Computed values

PET-OMat-S+D3(BJ) (machine-learned potential) run on BiSbSeTe2 [R3m, #160] finished: volume of the conventional unit cell (hexagonal axes, 30 atoms) = 925.5 Å³
PBEsol run on Cu4AuSn [C2] finished: unit cell volume = 167.7 Å³, number of formula units Z = 2, volume per atom = 13.97 Å³
HSE06 run on W3TiV2C6 [P3m1, #156] finished: volume of the conventional unit cell = 116.2 Å³, number of formula units Z = 1
r²SCAN run on YB6 [Pm-3m, #221] finished: unit cell volume = 68.39 Å³, number of formula units Z = 1